DFT results

In the lab, Ti3SiC2 (P63/mmc) shows a Sommerfeld coefficient of 5.208 mJ/(mol K²). When Ti3SiC2 (P63/mmc) is calculated with r2SCAN with the coupling to phonons, the γ (r2SCAN) is 7.24 mJ/(mol K²). In experiments on Cu0.5Ti0.5 (alloy, amorphous), the Sommerfeld coefficient is 4.24 mJ/(mol K²) (melt-spun ribbon, pulse calorimetry). When γ-TiCu (P4/nmm) is calculated with r2SCAN with the coupling to phonons, the γ (r2SCAN) is 3.69 mJ/(mol K²).